Computed values

[r2SCAN meta-GGA] NaLuF4 in P3: unit-cell volume (Z = 3) = 208.1 Å³
[PET-OMat-S (machine-learned potential)] monoclinic In2SbAs in Cm: conventional cell volume = 529.0 Å³, number of atoms in the cell = 16
[GGA-PBE] orthorhombic BaF2 in Pnma: volume of the unit cell (12 atoms) = 222.9 Å³
[r2SCAN meta-GGA] orthorhombic La6Rh5 in Pnnm: conventional cell volume (22 atoms) = 594.0 Å³